Simulation summary

Ba3SiS5 (space group I4/mcm, #140), mobile holes (h⁺) by r2SCAN + spin-orbit coupling => Seebeck coefficient at 300 K (doping 1e+18 per cm³) 488 μV/K, Seebeck coefficient at 300 K (doping 1e+19 per cm³) 296 μV/K, Seebeck coefficient at 300 K (doping 1e+20 per cm³) 152 μV/K, Seebeck coefficient at 300 K (doping 1e+21 per cm³) 59 μV/K
CuPtGaO4 (space group Imma, #74), mobile holes (h⁺) by HSE06 + spin-orbit coupling => Seebeck coefficient at 300 K (doping 1e+18 per cm³) 706 μV/K, Seebeck coefficient at 300 K (doping 1e+19 per cm³) 508 μV/K, Seebeck coefficient at 300 K (doping 1e+20 per cm³) 314 μV/K, Seebeck coefficient at 300 K (doping 1e+21 per cm³) 148 μV/K
Tc2P3 (space group C2/m, #12), mobile holes (h⁺) by r2SCAN + spin-orbit coupling (remark: The undoped crystal's own electrons and holes change the coefficient by 10 μV/K or more up to 10²¹ per cm³ at 300 K, up to 10²¹ at 600 K and up to 10²¹ at 900 K, and the second set's often at heavier doping and lower temperature too. Those values hang on the overlap, and on giving electrons and holes the same relaxation time. r2SCAN can close a real gap. HSE06 gives these bands no gap) => Seebeck coefficient at 300 K (doping 1e+18 per cm³) 7 μV/K, Seebeck coefficient at 300 K (doping 1e+19 per cm³) 7 μV/K, Seebeck coefficient at 300 K (doping 1e+20 per cm³) 8 μV/K, Seebeck coefficient at 300 K (doping 1e+21 per cm³) 8 μV/K
Sn3GeO8 (space group Immm, #71), negative charge carriers (e⁻) by HSE06 + spin-orbit coupling => Seebeck coefficient at 300 K (doping 1e+18 per cm³) -308 μV/K, Seebeck coefficient at 300 K (doping 1e+19 per cm³) -131 μV/K, Seebeck coefficient at 300 K (doping 1e+20 per cm³) -34 μV/K
CaGe2 (space group P63mc), holes by HSE06 + spin-orbit coupling => Seebeck coefficient at 300 K (doping 1e+18 per cm³) -33 μV/K, Seebeck coefficient at 300 K (doping 1e+19 per cm³) -33 μV/K, Seebeck coefficient at 300 K (doping 1e+20 per cm³) -28 μV/K
antifluorite Li2Te, mobile holes (h⁺) by r2SCAN + spin-orbit coupling => Seebeck coefficient at 300 K (doping 1e+18 per cm³) 520 μV/K, Seebeck coefficient at 300 K (doping 1e+19 per cm³) 324 μV/K, Seebeck coefficient at 300 K (doping 1e+20 per cm³) 146 μV/K, Seebeck coefficient at 300 K (doping 1e+21 per cm³) 45 μV/K